DFT results

Formula & Symmetry & System & Method & Surface energy [J/m2] \\
\hline
FrGaSSe & P-1 & (100) surface, 16.6 Å thick & HSE & 0.32 \\